DFT results

formula  symmetry  method  remark  K/G  speed of sound (longitudinal) [km s⁻¹]  sound velocity v_T (shear mode) [km s⁻¹]  Debye velocity [km s⁻¹]  Θ_D [K]  amorphous limit of the lattice thermal conductivity [W/(m·K)]
Mg3CoPd2Sn3  #189  DFT-r2SCAN  metallic, and in good metals electrons carry most of the heat  2.29  4.51  2.37  2.65  301  0.75
Ba3In2SnBi6  #164  r2SCAN+rVV10  metallic, and in good metals electrons carry most of the heat  3.50  2.32  1.05  1.19  107  0.22
CaFeGe2O6  #15  r2SCAN+U  -  2.59  5.98  3.02  3.38  438  1.3
VNi3Zn2  P4/mmm  DFT-r2SCAN  metallic, and in good metals electrons carry most of the heat  2.36  5.84  3.04  3.40  447  1.3
Y3Ru2Rh  #123  DFT-r2SCAN  metallic, and in good metals electrons carry most of the heat  2.41  4.79  2.47  2.77  306  0.74
Ti4CoZn  #123  DFT-r2SCAN  metallic, and in good metals electrons carry most of the heat  1.90  6.22  3.46  3.85  462  1.2
BaCa2Cu2Ge2  #166  DFT-r2SCAN  metallic, and in good metals electrons carry most of the heat  1.60  4.08  2.38  2.64  271  0.58
Ba2HfO2S2  #139  DFT-r2SCAN  -  1.64  4.84  2.81  3.11  336  0.76
SrCaO2  P4/mmm  DFT-r2SCAN  -  1.51  6.76  4.01  4.44  529  1.3
La6In2C  #225  DFT-r2SCAN  metallic, and in good metals electrons carry most of the heat  1.54  3.42  2.02  2.24  213  0.42
BaSrSn3  #63  DFT-r2SCAN  metallic, and in good metals electrons carry most of the heat  2.18  3.21  1.71  1.91  172  0.34
Mn2CuAl3  Cmmm  DFT-r2SCAN  metallic, and in good metals electrons carry most of the heat  1.39  6.41  3.88  4.29  536  1.4